Formula & Space group & Functional & Result \\
\hline
Sc4ZrN5 & Immm & r²SCAN & plasma frequency 4.23 eV; rms Fermi velocity 7.54 ×10⁵ m/s; resistivity times mean free path 21.3 ×10⁻¹⁶ Ω m²; lowest plasma frequency 3.64 eV; highest plasma frequency 4.57 eV; resistivity times mean free path along best axis 18.5 ×10⁻¹⁶ Ω m² \\
CoIrAl2 & P4/mmm & r²SCAN & plasma frequency 4.51 eV; rms Fermi velocity 7.83 ×10⁵ m/s; resistivity times mean free path 19.9 ×10⁻¹⁶ Ω m²; lowest plasma frequency 4.08 eV; highest plasma frequency 4.71 eV; resistivity times mean free path along best axis 17.7 ×10⁻¹⁶ Ω m² \\
TiW$_{2}$ & P$\bar{3}$m1 & r²SCAN & plasma frequency 5.24 eV; rms Fermi velocity 4.66 ×10⁵ m/s; resistivity times mean free path 9.39 ×10⁻¹⁶ Ω m²; lowest plasma frequency 5.20 eV; highest plasma frequency 5.34 eV; resistivity times mean free path along best axis 8.58 ×10⁻¹⁶ Ω m² \\
YMg2Al6 & P6/mmm & r²SCAN & plasma frequency 5.99 eV; rms Fermi velocity 8.71 ×10⁵ m/s; resistivity times mean free path 12.8 ×10⁻¹⁶ Ω m²; lowest plasma frequency 5.79 eV; highest plasma frequency 6.35 eV; resistivity times mean free path along best axis 10.9 ×10⁻¹⁶ Ω m² \\
RhAuSn$_{4}$ & Pbam & r²SCAN & plasma frequency 3.80 eV; rms Fermi velocity 6.08 ×10⁵ m/s; resistivity times mean free path 22.2 ×10⁻¹⁶ Ω m²; lowest plasma frequency 3.74 eV; highest plasma frequency 3.89 eV; resistivity times mean free path along best axis 20.7 ×10⁻¹⁶ Ω m² \\
BaZnSb$_{2}$ & I4/mmm & r2SCAN+rVV10 & plasma frequency 3.36 eV; rms Fermi velocity 10.1 ×10⁵ m/s; resistivity times mean free path 53.0 ×10⁻¹⁶ Ω m²; highest plasma frequency 4.09 eV; resistivity times mean free path along best axis 37.2 ×10⁻¹⁶ Ω m² \\
Pr$_{2}$Ni$_{2}$Sn & Immm & r²SCAN & plasma frequency 3.19 eV; rms Fermi velocity 3.67 ×10⁵ m/s; resistivity times mean free path 19.4 ×10⁻¹⁶ Ω m²; lowest plasma frequency 2.96 eV; highest plasma frequency 3.57 eV; resistivity times mean free path along best axis 16.6 ×10⁻¹⁶ Ω m² \\
Ta$_{3}$Mn & Immm & r²SCAN & plasma frequency 5.51 eV; rms Fermi velocity 5.51 ×10⁵ m/s; resistivity times mean free path 9.64 ×10⁻¹⁶ Ω m²; lowest plasma frequency 4.27 eV; highest plasma frequency 6.23 eV; resistivity times mean free path along best axis 7.44 ×10⁻¹⁶ Ω m² \\
Ti$_{4}$FeRh$_{3}$ & P4/mmm & r²SCAN & plasma frequency 3.90 eV; rms Fermi velocity 3.35 ×10⁵ m/s; resistivity times mean free path 11.9 ×10⁻¹⁶ Ω m²; lowest plasma frequency 3.71 eV; highest plasma frequency 4.00 eV; resistivity times mean free path along best axis 11.1 ×10⁻¹⁶ Ω m² \\
Zr$_{4}$W$_{2}$Ga$_{3}$C$_{3}$ & C2/c & r²SCAN & plasma frequency 2.52 eV; rms Fermi velocity 3.55 ×10⁵ m/s; resistivity times mean free path 29.5 ×10⁻¹⁶ Ω m²; lowest plasma frequency 1.80 eV; highest plasma frequency 3.02 eV; resistivity times mean free path along best axis 21.4 ×10⁻¹⁶ Ω m² \\
Sc$_{2}$TiRh$_{3}$ & P4/mmm & r²SCAN & plasma frequency 4.40 eV; rms Fermi velocity 4.15 ×10⁵ m/s; resistivity times mean free path 11.4 ×10⁻¹⁶ Ω m²; lowest plasma frequency 3.72 eV; highest plasma frequency 5.52 eV; resistivity times mean free path along best axis 7.94 ×10⁻¹⁶ Ω m² \\
Pr$_{2}$Co$_{2}$Al & C2/c & r²SCAN & plasma frequency 1.73 eV; rms Fermi velocity 1.83 ×10⁵ m/s; resistivity times mean free path 32.7 ×10⁻¹⁶ Ω m²; lowest plasma frequency 1.45 eV; highest plasma frequency 2.16 eV; resistivity times mean free path along best axis 22.8 ×10⁻¹⁶ Ω m² \\
CaLaCuAl7 & P4mm & r²SCAN & plasma frequency 3.21 eV; rms Fermi velocity 5.45 ×10⁵ m/s; resistivity times mean free path 29.6 ×10⁻¹⁶ Ω m²; lowest plasma frequency 1.85 eV; highest plasma frequency 3.71 eV; resistivity times mean free path along best axis 23.1 ×10⁻¹⁶ Ω m² \\
TiPt$_{7}$Si$_{2}$ & I4/mmm & r²SCAN & plasma frequency 4.18 eV; rms Fermi velocity 6.48 ×10⁵ m/s; resistivity times mean free path 19.6 ×10⁻¹⁶ Ω m²; lowest plasma frequency 3.47 eV; highest plasma frequency 4.50 eV; resistivity times mean free path along best axis 17.3 ×10⁻¹⁶ Ω m² \\
Y$_{4}$Au$_{2}$Zn & R$\bar{3}$m & r²SCAN & plasma frequency 2.19 eV; rms Fermi velocity 2.88 ×10⁵ m/s; resistivity times mean free path 31.5 ×10⁻¹⁶ Ω m²; lowest plasma frequency 2.03 eV; highest plasma frequency 2.26 eV; resistivity times mean free path along best axis 29.5 ×10⁻¹⁶ Ω m² \\
YPd$_{8}$Pt$_{4}$ & I4/mmm & r²SCAN & plasma frequency 3.99 eV; rms Fermi velocity 3.13 ×10⁵ m/s; resistivity times mean free path 11.2 ×10⁻¹⁶ Ω m²; lowest plasma frequency 3.48 eV; highest plasma frequency 4.85 eV; resistivity times mean free path along best axis 7.69 ×10⁻¹⁶ Ω m² \\
MnPd$_{2}$Ag & I4/mmm & r²SCAN & plasma frequency 5.26 eV; rms Fermi velocity 7.28 ×10⁵ m/s; resistivity times mean free path 13.4 ×10⁻¹⁶ Ω m²; lowest plasma frequency 5.22 eV; highest plasma frequency 5.35 eV; resistivity times mean free path along best axis 12.4 ×10⁻¹⁶ Ω m² \\
Rh$_{5}$In$_{6}$ & Immm & r²SCAN & plasma frequency 3.89 eV; rms Fermi velocity 5.20 ×10⁵ m/s; resistivity times mean free path 18.9 ×10⁻¹⁶ Ω m²; lowest plasma frequency 3.21 eV; highest plasma frequency 4.93 eV; resistivity times mean free path along best axis 11.3 ×10⁻¹⁶ Ω m² \\
La$_{2}$YSe$_{3}$ & Fddd & r2SCAN+rVV10 & plasma frequency 4.46 eV; rms Fermi velocity 5.82 ×10⁵ m/s; resistivity times mean free path 15.7 ×10⁻¹⁶ Ω m²; lowest plasma frequency 4.43 eV; highest plasma frequency 4.50 eV; resistivity times mean free path along best axis 15.1 ×10⁻¹⁶ Ω m² \\
ZrWMo & Imma & r²SCAN & plasma frequency 4.88 eV; rms Fermi velocity 6.05 ×10⁵ m/s; resistivity times mean free path 13.4 ×10⁻¹⁶ Ω m²; lowest plasma frequency 4.80 eV; highest plasma frequency 4.96 eV; resistivity times mean free path along best axis 12.9 ×10⁻¹⁶ Ω m² \\
Mg$_{6}$Ir$_{2}$Au & P$\bar{3}$m1 & r²SCAN & plasma frequency 4.74 eV; rms Fermi velocity 6.01 ×10⁵ m/s; resistivity times mean free path 15.0 ×10⁻¹⁶ Ω m²; lowest plasma frequency 4.33 eV; highest plasma frequency 4.93 eV; resistivity times mean free path along best axis 14.4 ×10⁻¹⁶ Ω m² \\
Ca$_{2}$MgZn$_{4}$Si$_{3}$ & P$\bar{4}$m2 & r²SCAN & plasma frequency 3.71 eV; rms Fermi velocity 7.02 ×10⁵ m/s; resistivity times mean free path 26.8 ×10⁻¹⁶ Ω m²; lowest plasma frequency 1.47 eV; highest plasma frequency 4.43 eV; resistivity times mean free path along best axis 19.3 ×10⁻¹⁶ Ω m² \\
Cu3Au-type TaIr$_{3}$ & - & r²SCAN & plasma frequency 5.45 eV; rms Fermi velocity 7.96 ×10⁵ m/s; resistivity times mean free path 13.8 ×10⁻¹⁶ Ω m² \\
Gd2Sc2Ge2C & I4/mmm & r²SCAN & plasma frequency 1.13 eV; rms Fermi velocity 4.10 ×10⁵ m/s; resistivity times mean free path 174 ×10⁻¹⁶ Ω m²; lowest plasma frequency 0.92 eV; highest plasma frequency 1.45 eV; resistivity times mean free path along best axis 117 ×10⁻¹⁶ Ω m² \\
AuAl & Pnma & r²SCAN & plasma frequency 6.61 eV; rms Fermi velocity 11.4 ×10⁵ m/s; resistivity times mean free path 13.4 ×10⁻¹⁶ Ω m²; lowest plasma frequency 5.35 eV; highest plasma frequency 7.98 eV; resistivity times mean free path along best axis 9.92 ×10⁻¹⁶ Ω m² \\
SrPdAgAs$_{2}$ & P4/nmm & r²SCAN & plasma frequency 3.63 eV; rms Fermi velocity 6.22 ×10⁵ m/s; resistivity times mean free path 24.2 ×10⁻¹⁶ Ω m²; lowest plasma frequency 2.42 eV; highest plasma frequency 4.10 eV; resistivity times mean free path along best axis 19.2 ×10⁻¹⁶ Ω m² \\
NbVAu & Fmm2 & r²SCAN & plasma frequency 4.16 eV; rms Fermi velocity 4.10 ×10⁵ m/s; resistivity times mean free path 13.1 ×10⁻¹⁶ Ω m²; lowest plasma frequency 3.70 eV; highest plasma frequency 4.53 eV; resistivity times mean free path along best axis 11.3 ×10⁻¹⁶ Ω m² \\
Y4HfIr5 & P4/mmm & r²SCAN & plasma frequency 4.02 eV; rms Fermi velocity 5.65 ×10⁵ m/s; resistivity times mean free path 19.4 ×10⁻¹⁶ Ω m²; lowest plasma frequency 3.22 eV; highest plasma frequency 5.26 eV; resistivity times mean free path along best axis 12.9 ×10⁻¹⁶ Ω m² \\
Y6ON5 & C2/m & r²SCAN & plasma frequency 3.92 eV; rms Fermi velocity 8.13 ×10⁵ m/s; resistivity times mean free path 26.2 ×10⁻¹⁶ Ω m²; lowest plasma frequency 3.83 eV; highest plasma frequency 4.06 eV; resistivity times mean free path along best axis 24.5 ×10⁻¹⁶ Ω m² \\
Sr$_{2}$Cu$_{3}$AgGa$_{4}$ & P$\bar{4}$m2 & r²SCAN & plasma frequency 5.47 eV; rms Fermi velocity 6.96 ×10⁵ m/s; resistivity times mean free path 11.9 ×10⁻¹⁶ Ω m²; lowest plasma frequency 4.18 eV; highest plasma frequency 6.02 eV; resistivity times mean free path along best axis 9.55 ×10⁻¹⁶ Ω m² \\
monoclinic TaNi$_{3}$ & - & r²SCAN & plasma frequency 2.74 eV; rms Fermi velocity 2.80 ×10⁵ m/s; resistivity times mean free path 20.9 ×10⁻¹⁶ Ω m²; lowest plasma frequency 2.11 eV; highest plasma frequency 3.40 eV; resistivity times mean free path along best axis 13.9 ×10⁻¹⁶ Ω m² \\
TmHg & Pm$\bar{3}$m & r²SCAN & plasma frequency 5.28 eV; rms Fermi velocity 6.72 ×10⁵ m/s; resistivity times mean free path 12.3 ×10⁻¹⁶ Ω m² \\